When LiIrBe2 (Fm-3m) is calculated with r2SCAN, the cell volume V is 163.8 Å³ and the number of atoms in the cell is 16. When orthorhombic BaReN$_{3}$ (Cmcm) is calculated with HSE06, the cell volume V is 322.7 Å³, the number of formula units Z is 4 and the volume per atom is 16.14 Å³. When SnSb2Se3S (Pmc21) is calculated with r²SCAN+rVV10, the cell volume V is 761.3 Å³ and the number of formula units Z is 4. When monoclinic HfZr$_{5}$C$_{3}$O$_{2}$ (Cm) is calculated with PBEsol, the cell volume V is 293.7 Å³ and the number of atoms in the cell is 22. We ran r2SCAN on Sr2PdPtAs2 (Pc) and found that its cell volume V (Z = 2) is 279.5 Å³ and its volume per atom is 23.29 Å³. When tetragonal tantalum monophosphide (I4$_{1}$md) is calculated with r2SCAN, the cell volume V (8 atoms) is 125.9 Å³. When anti-K2NiF4-type K$_{4}$OBr$_{2}$ is calculated with r²SCAN+rVV10, the cell volume V is 424.9 Å³ and the number of atoms in the cell is 14. We ran optB86b-vdW on orthorhombic BaFe$_{2}$Se$_{3}$ (Pnma) and found that its cell volume V (24 atoms) is 560.6 Å³ and its volume per atom is 23.36 Å³. When Ba6YCu3 (P-3m1) is calculated with r2SCAN, the cell volume V is 878.4 Å³, the number of atoms in the cell is 20 and the volume per atom is 43.92 Å³. We ran r²SCAN+rVV10 on triclinic C$_{27}$H$_{33}$N$_{3}$O$_{5}$ (P1) and found that its cell volume V (68 atoms) is 565.1 Å³. We ran HISS on monoclinic Na$_{2}$Ga$_{2}$TeSe$_{3}$ (C2) and found that its cell volume V (16 atoms) is 447.1 Å³. When In2GaAlO6 (R3) is calculated with PBE, the cell volume V (hexagonal axes) is 337.9 Å³ and the number of formula units Z is 3. We ran SevenNet-0 (machine-learned potential) on AuAlO2 (Pna21) and found that its cell volume V (Z = 4) is 249.9 Å³. We ran MS0 on tetragonal Au$_{2}$ZnGeSe$_{4}$ (I$\bar{4}$) and found that its cell volume V (16 atoms) is 386.9 Å³. We ran HSE06 on triclinic Mg$_{2}$Zn$_{3}$CdS$_{2}$Se$_{4}$ (P1) and found that its cell volume V (12 atoms) is 287.4 Å³. We ran r2SCAN on monoclinic TaReO$_{6}$ (Pc) and found that its cell volume V is 217.9 Å³ and its number of formula units Z is 2. When tetragonal Ir$_{3}$Co$_{4}$Pt (P4mm) is calculated with LDA, the cell volume V (Z = 1) is 96.73 Å³. When tetragonal CoAl$_{3}$ (P4/mmm) is calculated with AM05, the cell volume V (Z = 1) is 55.22 Å³ and the volume per atom is 13.80 Å³. We ran r²SCAN+rVV10 on orthorhombic In$_{5}$Te$_{3}$ (Cmcm) and found that its cell volume V (32 atoms) is 946.6 Å³. We ran MACE-MPA-0 (machine-learned potential) on orthorhombic sodium niobium oxide (Amm2) and found that its cell volume V (Z = 2) is 131.4 Å³. We ran r²SCAN+U on CoFeO3 (Pnma) and found that its cell volume V is 178.2 Å³ and its number of formula units Z is 4. We ran r2SCAN on Sr2Eu(AsO4)2 (R-3m) and found that its cell volume V (hexagonal axes) is 542.5 Å³ and its number of atoms in the cell is 39. We ran vdW-DF-cx on tetragonal titanium diantimonide (P4/nmm) and found that its cell volume V is 132.9 Å³ and its number of atoms in the cell is 6. We ran SevenNet-l3i5 (machine-learned potential) on trigonal FeCo$_{2}$Si$_{6}$ (P$\bar{3}$m1) and found that its cell volume V (9 atoms) is 116.1 Å³.